First-principles data

[r²SCAN+U] MnZr(BO3)2 [R-3], at 300 K: intragranular κ_lat along the a axis (grain size 100 nm) = 5.4 W/mK, lattice thermal conductivity κL of an individual 100 nm crystallite along the b axis = 5.4 W/mK, κL along c in a single 100 nm grain = 3.4 W/mK
[DFT-r2SCAN] AlTi4N3 MAX phase: 298 K rms displacement ⟨u_c²⟩^(1/2) of aluminum atoms = 0.060 Å, root-mean-square displacement of aluminum perpendicular to the c axis at 298 K = 0.083 Å, 298 K rms displacement ⟨u_c²⟩^(1/2) of titanium atoms = 0.052 Å, root-mean-square displacement of titanium perpendicular to the c axis at 298 K = 0.053 Å, 298 K rms displacement ⟨u_c²⟩^(1/2) of nitrogen atoms = 0.058 Å, root-mean-square displacement of nitrogen perpendicular to the c axis at 298 K = 0.056 Å
[r²SCAN+rVV10] Cs2KCa2Cl7 [I4/mmm, No. 139]: me* (∥ ab) = 0.44 m0, electron effective mass along the c axis = 0.50 m0
[r²SCAN+rVV10] In4SnBr6 [P4/mnc, No. 128]: energy above the convex hull = 37 meV/atom, cohesion energy = 2.82 eV/atom, D_calc = 5.07 g cm⁻³, E_form (SOC) = -0.726 eV/atom
[DFT-r2SCAN] Ba6PtRu2O12Cl2 [P-3m1, No. 164], 300 K: frequency ω at which the normalized cumulative κL reaches 50% = 44 1/cm, frequency ω at which the normalized cumulative κL reaches 90% = 348 1/cm
[DFT-r2SCAN] monazite-type LaAsO4(010), a half-occupied layer of O termination above O, from the bulk band edges: surface electron affinity χ = 2.42 eV
[DFT-r2SCAN] YPd15Sn4 [P4/mmm, No. 123]: E_form = -0.57 eV/atom
[r²SCAN with spin–orbit coupling] Zn3Mo2O9 [P2_1/m, No. 11], conduction-band electrons (remark: The electrons are so heavy that they may hop rather than move in bands, which the calculation assumes): Seebeck coefficient at 300 K and a carrier concentration of 1e+18 cm⁻³ = -676 uV/K, Seebeck coefficient at 300 K and a carrier concentration of 1e+19 cm⁻³ = -478 uV/K, Seebeck coefficient at 300 K and a carrier concentration of 1e+20 cm⁻³ = -283 uV/K, Seebeck coefficient at 300 K and a carrier concentration of 1e+21 cm⁻³ = -111 uV/K